Q: What does r2SCAN+rVV10 give for Pm-3m CuAu3(100) on Fm-3m SrO(100)?
A: The shortest interatomic distance across the interface is 1.94 angstrom and the interface dipole is 2.51 eV.